Calculations on ScTiIrNi (F-43m) with HISS+SOC yield a density of states within about 0.2 eV of the Fermi level of 0.459 states/eV per atom and a mean Fermi velocity of 4.760 10⁵ m/s. With HSE, we obtain for Co2Fe7 (No. 162) a density of states within about 0.2 eV of the Fermi level of 0.652 states/eV per atom. With r2SCAN+rVV10, we obtain for Pt2AgCu3 (No. 123) a density of states within about 0.2 eV of the Fermi level of 0.447 states/eV per atom. Calculations on Y2Al3 (Cmcm) (on the lattice of Y2Ga3) with HISS yield a density of states within about 0.2 eV of the Fermi level of 0.453 states/eV per atom.